DFT results

AlSnTaO6 (P-31c) | DFT-r2SCAN | mean net atomic charge of Al from Bader analysis: 2.60 e | mean net atomic charge of Sn from Bader analysis: 2.65 e | mean net atomic charge of Ta from Bader analysis: 3.04 e | mean net atomic charge of O from Bader analysis: -1.38 e
Tl4CePu3S8 (R-3m) | r2SCAN+rVV10 | mean net atomic charge of Tl from Bader analysis: 0.59 e | mean net atomic charge of Ce from Bader analysis: 1.85 e | mean net atomic charge of Pu from Bader analysis: 1.81 e | mean net atomic charge of S from Bader analysis: -1.21 e
NaTl(SeO<sub>4</sub>)<sub>2</sub> (C2/m) | DFT-r2SCAN | mean net atomic charge of Na from Bader analysis: 0.91 e | mean net atomic charge of Tl from Bader analysis: 1.81 e | mean net atomic charge of Se from Bader analysis: 2.97 e | mean net atomic charge of O from Bader analysis: -1.08 e
La<sub>2</sub>IrGe<sub>3</sub> (P6/mmm) | DFT-r2SCAN | mean net atomic charge of La from Bader analysis: 1.57 e | mean net atomic charge of Ir from Bader analysis: -1.34 e | mean net atomic charge of Ge from Bader analysis: -0.60 e